Crystal; Symmetry; Method; Result
SrN2 (strontium diazenide); Immm; DFT-r2SCAN; "cell volume 100.4 Å³; number of atoms in the cell 6; volume per atom 16.73 Å³"
WMoSe2Te2; P3m1; DFT (LDA); "cell volume 130.8 Å³; number of formula units Z 1"
Y3Cu; P4/mmm; MS2; "cell volume 107.4 Å³; number of formula units Z 1"
PbBi6Te10; R-3m; DFT (LDA); cell volume (hexagonal axes, 51 atoms) 1699 Å³
SiO2 (silica); C2; DFT-r2SCAN; cell volume (24 atoms) 408.5 Å³
Si3I3Br4; P-1; r²SCAN+D4; cell volume (Z = 2) 745.4 Å³
LaTiTaO6; P-31c; DFT-r2SCAN; cell volume (18 atoms) 243.5 Å³
CeSi (cerium monosilicide); Pnma; PET-OMat-S (machine-learned potential); "cell volume 186.2 Å³; number of formula units Z 4; volume per atom 23.28 Å³"
Fe6Ge2Si; P-62m; DFT-r2SCAN; "cell volume (Z = 1) 109.4 Å³; volume per atom 12.15 Å³"
ZnMoN2; P6_3mc; DFT-PBEsol; cell volume (Z = 2) 82.83 Å³
Cd6SeS5; P31m; Stillinger-Weber (force field); "cell volume (Z = 1) 303.5 Å³; volume per atom 25.29 Å³"
KRuIrSb2; P4/nmm; DFT-r2SCAN; "cell volume 255.2 Å³; number of atoms in the cell 10"
Sc8Si4CN; Cmmm; DFT-PBEsol; "cell volume 503.2 Å³; number of atoms in the cell 28"
Cu2SnS2Te; Imm2; PET-OMAD-S (machine-learned potential); "cell volume 263.2 Å³; number of atoms in the cell 12; volume per atom 21.94 Å³"
CaPbTi2O5S; Amm2; r²SCAN+rVV10; "cell volume 291.4 Å³; number of formula units Z 2"
Sn4SSe3; Pmmm; PET-OMAD-S (machine-learned potential); cell volume (8 atoms) 205.2 Å³
In2Al3NAs4; Cm; DFT-PBE; "cell volume (20 atoms) 454.8 Å³; volume per atom 22.74 Å³"
PdBrCl; C2; r²SCAN+rVV10; "cell volume 300.1 Å³; number of atoms in the cell 12"
PtB2S4O16; P-1; r²SCAN+rVV10; "cell volume 282.9 Å³; number of atoms in the cell 23"
Lu3CuO6; Ibca; r²SCAN+U; "cell volume 1020 Å³; number of formula units Z 8"
BaBi2; C2/m; DFT-PBEsol; cell volume (12 atoms) 456.2 Å³
marcasite-type cobalt pernitride; -; DFT-PBEsol; "cell volume 45.06 Å³; number of formula units Z 2"
BeSiO3; Aem2; r²SCAN0; cell volume (20 atoms) 206.4 Å³
PbO (lead(II) oxide); Pbcm; DFT-HSE06; cell volume (Z = 4) 173.9 Å³
Bi2TaPO8; Cm; SevenNet-l3i5 (machine-learned potential); "cell volume 301.2 Å³; number of atoms in the cell 24"
SnCl2 (stannous chloride); P6_3mc; r²SCAN+rVV10; "cell volume (Z = 2) 175.5 Å³; volume per atom 29.25 Å³"
Ta4NiB; P4/mcc; DFT-r2SCAN; "cell volume 173.9 Å³; number of atoms in the cell 12"
CrIr5As; P4/mmm; PET-OMat-S (machine-learned potential); "cell volume (Z = 1) 105.2 Å³; volume per atom 15.03 Å³"
K3CuSb2; P21; DFT-r2SCAN; "cell volume (24 atoms) 879.4 Å³; volume per atom 36.64 Å³"
EuCu4Sn2; I4/mcm; PET-OMat-S (machine-learned potential); "cell volume 516.9 Å³; number of atoms in the cell 28"
NaLi5Sb2; P3m1; DFT (LDA); "cell volume 160.2 Å³; number of atoms in the cell 8"
La2Ni4P3; I-4m2; DFT-HSE06; "cell volume 291.6 Å³; number of formula units Z 2"